First-principles data

1. HgSiPH (P3m1): rev-vdW-DF2 hole effective mass mh* harmonically averaged over directions 0.576 m_e, polycrystalline shear modulus in the Voigt-Reuss-Hill approximation 12.86 GPa, isotropic Young's modulus in the Voigt–Reuss–Hill (VRH) scheme 32.48 GPa, C11 91.64 GPa, C12 18.23 GPa
2. Be2Zn5S5Se2 (No. 160): SG4 hole effective mass mh* harmonically averaged over directions 0.390 m_e
3. C4H8N3O4As (P1), at 0.5 GPa: HSE06+D3(BJ) (remark: doubtful) hole effective mass mh* harmonically averaged over directions 5.051 m_e
4. ScInO3 (No. 31): DFT (r2SCAN) (remark: doubtful) hole effective mass mh* harmonically averaged over directions 1.911 m_e
5. Li3SbSe2S2 (Fmm2): DFT (r2SCAN) (remark: doubtful) hole effective mass mh* harmonically averaged over directions 0.762 m_e
6. Pb2AlNbO6 (No. 225): DFT (LDA) hole effective mass mh* harmonically averaged over directions 0.422 m_e
7. Mg2YBiO6 (No. 146): HISS (remark: doubtful) hole effective mass mh* harmonically averaged over directions 2.055 m_e
8. LaYBi2O4Se2 (No. 38): DFT (r2SCAN) hole effective mass mh* harmonically averaged over directions 0.827 m_e, Γ-point frequency of the computational cell's topmost phonon branch 541.3 cm^-1, mixing energy relative to LaBiO2Se and YBiO2Se in the I4mm structure 3.134 meV/atom
9. ScInS2 (No. 166): WC hole effective mass mh* harmonically averaged over directions 0.275 m_e
10. NaLaZr2O6 (No. 123): DFT (r2SCAN) (remark: doubtful) hole effective mass mh* harmonically averaged over directions 1.682 m_e
11. V2OH2F2 (C2/c), +2.4% shear strain between [010] and [001]: hybrid DFT (HSE06) (remark: doubtful) hole effective mass mh* harmonically averaged over directions 4.380 m_e
12. AgAs2BiSe6, sheet: AM05 hole effective mass mh* harmonically averaged over directions 0.261 m_e
13. Zn3Se2S (Pm): mBJ hole effective mass mh* harmonically averaged over directions 0.522 m_e
14. Pb3ZnTaNbO9 (No. 156): DFT (r2SCAN) hole effective mass mh* harmonically averaged over directions 0.797 m_e
15. C6H7FO3 (No. 1), pressure: 4 GPa: rVV10 hole effective mass mh* harmonically averaged over directions 4.549 m_e
16. 4H-ZnS: optB88-vdW hole effective mass mh* harmonically averaged over directions 0.398 m_e; vs measured: ZnS (phase not stated): hole mass 0.58 m_e
17. C2H9N4O4P (Cc), at 1 GPa: r2SCAN+D3(BJ) (remark: doubtful) hole effective mass mh* harmonically averaged over directions 4.525 m_e
18. C7H10O5 (No. 4), pressure: 1.5 GPa: r2SCAN+D3(BJ) (remark: doubtful) hole effective mass mh* harmonically averaged over directions 6.429 m_e
19. CsK3Au2Bi2 (Pm): AM05 (remark: doubtful) hole effective mass mh* harmonically averaged over directions 1.532 m_e